Calculated properties

B$_4$Be$_2$F$_4$H$_3$N$_5$ (R3) by r2SCAN+rVV10 -> conventional cell volume (hexagonal axes) 535.7 Å³, number of formula units Z 3, volume per atom 9.920 Å³
CSi$_3$Sn (Cm) by r2SCAN meta-GGA -> unit cell volume (Z = 4) 359.1 Å³
MoN$_2$Zr$_3$ (Imm2) by DFT-LDA -> unit cell volume 176.5 Å³, number of formula units Z 2
GdHf4Fe5 (P4/mmm) by r2SCAN meta-GGA -> unit cell volume 164.7 Å³, number of atoms in the cell 10
lithium barium phosphate (LiBaPO$_4$) (P6$_3$) by r2SCAN meta-GGA -> conventional cell volume 197.1 Å³, number of atoms in the cell 14
SnBi2Te4 (I-4m2) by PET-OMAD-S (machine-learned potential) -> volume of the unit cell (14 atoms) 474.9 Å³, volume per atom 33.92 Å³
indium niobate (InNbO$_4$) (P2/c) by WC -> cell volume V (Z = 2) 146.4 Å³
HInS (Pm) by PET-MAD-S 1.6+D3(BJ) (machine-learned potential) (remark: doubtful) -> volume of the unit cell 130.2 Å³, number of atoms in the cell 6